First-principles data

orthorhombic MoN4Zn3 in Pmn2_1, no. 31, neutral Zn vacancy, lattice site 2a (0 0.17 0), μ_Zn at the Zn-rich limit by DFT (r2SCAN) → E_form 4.8 eV
tetragonal Nb2Ti in I4/mmm, no. 139, neutral Nb-on-Ti antisite, 27-atom simulation cell, Nb-rich chemical potentials by AM05 (remark: doubtful: it includes the strain energy of another functional's geometry) → E_form 0.0 eV
monoclinic ordered Mg0.625Zn0.375O in P2/m, no. 10, neutral Mg vacancy (site 2 of 3), relative to the pure elements, supercell of 32 atoms by DFT (r2SCAN) → E_form 8.8 eV
cubic AlMnNiRu in F-43m, no. 216, neutral Al-on-Ru antisite, relative to the pure elements, supercell of 32 atoms by DFT (PBEsol) → E_form 0.5 eV
ZnBe3O4 in I-42m, neutral O vacancy, O-rich by DFT (r2SCAN) → E_form 6.0 eV
AgCu4In in F-43m, neutral In-on-Cu antisite, 24-atom cell, from the pure elements by DFT-LDA (remark: doubtful: it includes the strain energy of another functional's geometry) → E_form -0.1 eV
monoclinic Al7BN8 in Cm, no. 8, neutral N vacancy, Wyck. 4b, frac. coords. 0.07 0.27 0.52, N-rich environment by DFT (r2SCAN) → E_form 5.1 eV
monoclinic Gd2Mo3O12 (gadolinium molybdate) in C2/c, no. 15, neutral Gd vacancy, Gd-rich chemical potentials by DFT (r2SCAN) → E_form 14.7 eV